First-principles data

Calculations on monoclinic Ca4AgPd3Zn2 (space group C2, no. 5) with GGA-PBEsol yield a unit cell volume (Z = 2) of 424.8 Å³.
Calculations on Y2O2Se (space group P-3m1) with GGA-PBEsol yield a volume of the unit cell (Z = 1) of 84.32 Å³ and a volume per atom of 16.86 Å³.
Calculations on trigonal ordered Ge1.5Si0.5C (space group P3m1, no. 156) with GGA-PBEsol yield a unit cell volume of 99.04 Å³ and a number of atoms in the cell of 6.
With rev-vdW-DF2, we obtain for monoclinic KAsSe2 (space group Cc, no. 9) a volume of the unit cell (Z = 4) of 541.9 Å³.